Simulation summary

With r²SCAN, we obtain for Pt2CaSi3 (space group C2/m) a cell volume V of 604.8 Å³ and a number of formula units Z of 6. With GFN1-xTB (tight binding), we obtain for titanium mononitride a unit cell volume (Z = 4) of 73.50 Å³. With r²SCAN, we obtain for FeRhIr4 (space group Pmmm) a conventional cell volume of 82.86 Å³, a number of atoms in the cell of 6 and a volume per atom of 13.81 Å³. Calculations on Nb3TaAs2P2 (space group Pmm2) with PET-OMat-S (machine-learned potential) yield a unit cell volume (8 atoms) of 135.7 Å³. Calculations on InTa2C (space group R-3m) with r²SCAN yield a unit cell volume (hexagonal axes) of 587.2 Å³, a number of formula units Z of 9 and a volume per atom of 16.31 Å³. Calculations on PbAuSeF (space group P4/nmm) with PET-MAD-S 1.6 (machine-learned potential) yield a cell volume V of 163.8 Å³, a number of formula units Z of 2 and a volume per atom of 20.48 Å³. With r²SCAN, we obtain for ReB (space group P6_3/mmc) a unit cell volume of 41.92 Å³ and a number of atoms in the cell of 4. Calculations on AuLi2P (space group Cmcm) with PET-OMAD-S (machine-learned potential) yield a unit cell volume (Z = 4) of 257.2 Å³ and a volume per atom of 16.07 Å³. Calculations on CuCo8NbTi2 (space group Pmm2) with MACE-MPA-0 (machine-learned potential) yield a unit cell volume of 148.5 Å³ and a number of formula units Z of 1. With PBE+U, we obtain for hafnium germanate (space group Cmmm) a unit cell volume (12 atoms) of 136.0 Å³. With r²SCAN, we obtain for Ir5NiZr6 (space group Immm) a conventional cell volume of 422.4 Å³ and a number of formula units Z of 2. With SevenNet-l3i5 (machine-learned potential), we obtain for lithium hexafluorostannate (space group P-31m) a unit cell volume of 102.5 Å³, a number of formula units Z of 1 and a volume per atom of 11.39 Å³. With DFT-LDA, we obtain for Y2ScGaN4 (space group Pmmm) a unit cell volume of 99.09 Å³ and a number of formula units Z of 1. Calculations on AuLi3F4 (space group I4/mmm) with PET-MAD-S 1.6 (machine-learned potential) yield a cell volume V (16 atoms) of 183.4 Å³. With GGA-PBE, we obtain for InGaAlP3 (space group P3m1) a unit-cell volume of 135.9 Å³ and a number of formula units Z of 1. With r²SCAN, we obtain for AlInAsSb (space group P-4m2) a conventional cell volume of 230.3 Å³ and a number of atoms in the cell of 8.